Calculated properties

Formula; Symmetry; Theory; Result
Ce2NCl3; Ibam; r2SCAN+U; "convex hull distance ΔE_hull 0.0 meV per atom; calculated density 4.60 g/cc"
Li2CaThTe4; P2/m; r2SCAN+rVV10; "convex hull distance ΔE_hull 20 meV per atom; cohesive energy (E_coh) 4.17 eV/atom; calculated density 5.53 g/cc; formation energy per atom including spin-orbit coupling -1.433 eV/atom"
Sc2MoO6; P42/mnm; DFT (r2SCAN); "convex hull distance ΔE_hull 50 meV per atom; cohesive energy (E_coh) 6.47 eV/atom; calculated density 4.45 g/cc"
RbAs4O6I; P6/mmm; r2SCAN+rVV10; "convex hull distance ΔE_hull 0.0 meV per atom; cohesive energy (E_coh) 4.05 eV/atom; calculated density 4.54 g/cc; formation energy per atom including spin-orbit coupling -1.411 eV/atom"
CuP4S3Br; Cmce; r2SCAN+rVV10; "convex hull distance ΔE_hull 2 meV per atom; cohesive energy (E_coh) 3.48 eV/atom; calculated density 2.89 g/cc"
TiFe3Al2; P4/mmm; DFT (r2SCAN); "convex hull distance ΔE_hull 90 meV per atom; cohesive energy (E_coh) 4.52 eV/atom; calculated density 6.05 g/cc"
MgZr4O9; C2/m; DFT (r2SCAN); "convex hull distance ΔE_hull 64 meV per atom; cohesive energy (E_coh) 7.14 eV/atom; calculated density 5.36 g/cc"
Sr3Ga2(SeO3)6; R-3c; DFT (r2SCAN); "convex hull distance ΔE_hull 0.0 meV per atom; cohesive energy (E_coh) 4.36 eV/atom; calculated density 4.46 g/cc"